First-principles data

CaPd12B4 [Im-3] was studied in DFT-r2SCAN, where its 450 nm reflectance equals 40 %, its 550 nm reflectance equals 55 %, its 633 nm reflectance equals 60 % and its 650 nm reflectance equals 59 %.
Within r2SCAN+U, a (02-21)-oriented surface of langasite Ba3Fe3NbSi2O14 (remark: may be polar) is found to have a surface energy γ of 1.04 J/m².
Within DFT-HSE06, NaAg2HfF8 [P2/m] is found to have a magnitude of the largest Ag magnetic moment within atomic spheres of 0.31 μB and a magnitude of the largest F magnetic moment within atomic spheres of 0.15 μB.
Cs2LiPO4 [Cmc2_1] was studied in DFT-r2SCAN (remark: signs depend on the cell's orientation), where its electronic EO coefficient r33^el equals 0.99 pm/V, its electronic EO coefficient r13^el equals -0.86 pm/V, its electronic EO coefficient r51^el equals -0.88 pm/V, its electronic EO coefficient r42^el equals 0.36 pm/V and its electronic EO coefficient r23^el equals 0.36 pm/V.
Within r2SCAN+rVV10, NaAgCeCl6 [P-31c] is found to have an electron effective mass m_n* (density of states) of 48 mₑ, an effective density of states for electrons at T = 300 K of 8.2e+21 cm^-3, an energy distance from the lowest conduction band to the next of 0.00 eV, a hole effective mass m_h* of 18 mₑ, a valence band DOS mass of 18 mₑ and a valence band effective density of states N_v at 300 K of 1.9e+21 cm^-3.
N-type carriers in K3VO2(SO4)2 [P2_1] was studied in HSE06 with spin–orbit coupling (remark: The electrons are so heavy that they may hop rather than move in bands, which the calculation assumes), where its (PF/τ)_max (300 K) equals 0.45 ×10¹⁰ W/(m K² s), its (PF/τ)_max (600 K) equals 0.48 ×10¹⁰ W/(m K² s) and its (PF/τ)_max (900 K) equals 0.47 ×10¹⁰ W/(m K² s).
Within r2SCAN+rVV10, amorphous Ge45As6Se49 (remark: a learned potential made the glass) is found to have a high-frequency relative permittivity (ε_∞) of 11.1 and a static permittivity ε_s of 18.7.
Within DFT-r2SCAN, PrCo2B2C [I4/mmm] is found to have a color coordinate L* of 80, a CIELAB red-green coordinate a* of -3, a b* value of 3 and a CIELAB chroma C* of 4.
Within r2SCANh, KRb3Ag4Se4 [I4mm] (+1.8% shear strain between [001] and [110]) is found to have a calculated lowest direct bandgap of 1.498 eV, an elastic strain energy of 0.280 meV/atom and a τ of 0.180 GPa.
Holes in the valence band of Ag2Bi2O2SeS [P4mm] was studied in HSE06 with spin–orbit coupling, where its Seebeck coefficient α for a doping density of 1e+18/cm³ at 900 K equals 534 μV/K, its Seebeck coefficient α for a doping density of 1e+19/cm³ at 900 K equals 536 μV/K, its Seebeck coefficient α for a doping density of 1e+20/cm³ at 900 K equals 344 μV/K and its Seebeck coefficient α for a doping density of 1e+21/cm³ at 900 K equals 167 μV/K.
La6Au5In [Immm] was studied in DFT-r2SCAN, where its calculated energy gap equals 0.00 eV.
Within DFT-r2SCAN, LaPtAlGe2 [I4mm] is found to have an unscreened plasma frequency of 5.01 eV, an rms Fermi velocity ⟨v_F²⟩^(1/2) of 7.05 ×10⁵ m/s, a figure of merit ρ_0λ of 14.7 ×10⁻¹⁶ Ω m², a smallest principal plasma frequency of 4.10 eV, a max. plasma freq. of 5.41 eV and a best-axis ρλ of 12.7 ×10⁻¹⁶ Ω m².
Ba4Si3O10 [I4/mmm] was studied in DFT-r2SCAN, where its electron effective mass equals 0.45 mₑ.
Within r2SCAN+U, CsVF4 [P2/c] (temperature: 300 K) is found to have a lattice thermal conductivity along the a axis of 1.7 W/m·K, a lattice contribution to the b-axis thermal conductivity of 0.71 W/m·K and a κ_L,c of 1.9 W/m·K.
Within r2SCAN with spin–orbit coupling, holes in the valence band of Y2RhSbO7 [Imma] is found to have a Seebeck coefficient α for a doping density of 1e+18/cm³ at 600 K of 657 μV/K, a Seebeck coefficient α for a doping density of 1e+19/cm³ at 600 K of 459 μV/K, a Seebeck coefficient α for a doping density of 1e+20/cm³ at 600 K of 265 μV/K and a Seebeck coefficient α for a doping density of 1e+21/cm³ at 600 K of 96 μV/K.
NbFe4Al3 [P4/mmm] was studied in DFT-r2SCAN, where its net magnetic moment μ equals 0.00 μB/atom.
Within r2SCAN+rVV10, ordered VTe0.5Se1.5 [P-6m2] is found to have a 3d-projected local density of states at the Fermi level per eV per vanadium atom of 0.27, a 5s-projected local density of states at the Fermi level per eV per tellurium atom of 0.00, a 5p-projected local density of states at the Fermi level per eV per tellurium atom of 0.082 and a 4p-projected local density of states at the Fermi level per eV per selenium atom of 0.012.
A (100)-oriented surface of Ni2ZrAl [Fm-3m] (2 Ni termination above ZrAl) was studied in DFT-r2SCAN, where its WF equals 4.48 eV.
Within r2SCAN+rVV10, C20H12FeN8Pt [P-1] is found to have an avg. Bader vol. (Fe) of 7.5 Å³, an avg. Bader vol. (Pt) of 23.2 Å³, an avg. Bader vol. (C) of 10.7 Å³, an avg. Bader vol. (N) of 14.8 Å³ and an avg. Bader vol. (H) of 6.5 Å³.
Within r2SCAN+rVV10, ZnSn2Bi [R3m] is found to have an imaginary dielectric function ε_2 (interband only) at 3 eV of 12 and an imaginary dielectric function ε_2 (interband only) at 5 eV of 3.3.
Within DFT-r2SCAN, Mg2IrPt9 [P4/mmm] is found to have a 5d-projected local density of states at the Fermi level per eV per iridium atom of 1.24 and a 5d-projected local density of states at the Fermi level per eV per platinum atom of 0.89.
Within PET-OMat-S (machine-learned potential), TiMoTaC3 [C2] is found to have a volume per atom of 10.6 Å³/atom.
Within HSE06 with spin–orbit coupling, electrons in rock-salt LaAs [Fm-3m] is found to have a Seebeck coefficient α for a doping density of 1e+18/cm³ at 900 K of -46 μV/K, a Seebeck coefficient α for a doping density of 1e+19/cm³ at 900 K of -52 μV/K, a Seebeck coefficient α for a doping density of 1e+20/cm³ at 900 K of -90 μV/K and a Seebeck coefficient α for a doping density of 1e+21/cm³ at 900 K of -56 μV/K.
Within DFT-r2SCAN, CaBiSbO6 [P-31c] (temperature: 600 K) is found to have a median group velocity of heat-carrying phonons along the direction of highest thermal conductivity of 2.3 km s⁻¹ and a median lifetime of heat-carrying phonons along the direction of highest thermal conductivity of 6.5 ps.
N-type carriers in ordered Sb2Se1.5S1.5 [Pmc2_1] was studied in HSE06 with spin–orbit coupling, where its Seebeck coefficient α for a doping density of 1e+18/cm³ at 900 K equals -617 μV/K, its Seebeck coefficient α for a doping density of 1e+19/cm³ at 900 K equals -419 μV/K, its Seebeck coefficient α for a doping density of 1e+20/cm³ at 900 K equals -223 μV/K and its Seebeck coefficient α for a doping density of 1e+21/cm³ at 900 K equals -53 μV/K.
Within HSE12s, LiAlSnPbO6 [R3] is found to have a calculated lowest direct bandgap of 3.100 eV.
TaPt5 [C2/m] was studied in DFT-HSE06, where its lowest Γ-point phonon frequency excluding acoustic modes (imaginary reported as negative) equals 101.5 cm-1.
Within DFT-r2SCAN, Cu4InB6Se6 [R-3] (temperature: 300) is found to have a four-phonon contribution to the total scattering rate of heat-carrying phonons at 300 K (BTE, r2SCAN) of 9.8 % and a phonon mean free path at 50% cumulative lattice thermal conductivity at 300 K (BTE, r2SCAN) of 25.6 nm.
BaZn2GaSn [I4mm] was studied in DFT-r2SCAN, where its worst-axis ρ_0λ equals 21.2 ×10⁻¹⁶ Ω m².
Within r2SCAN with HSE06 band edges, Ag on Zn's site in AgZn2GaSe4 [I-42m] (in the growth that favours it most) is found to have a defect formation energy at the valence band maximum (q = -1) of 1.12 eV.
PdCuIn [I4mm] was studied in DFT-r2SCAN (remark: metallic, and in good metals electrons carry most of the heat), where its B/G ratio equals 5.76, its v_l equals 4.04 km s⁻¹, its transverse acoustic velocity equals 1.52 km s⁻¹, its average sound velocity equals 1.72 km s⁻¹, its θ_Debye equals 205 K and its κ_ph,min equals 0.63 W/m·K.
Within DFT-r2SCAN, C13H11Br2N2Sb [Cm] (-0.8% isotropic strain within the (001) plane) (remark: doubtful) is found to have an electron effective mass of 3.51 mₑ.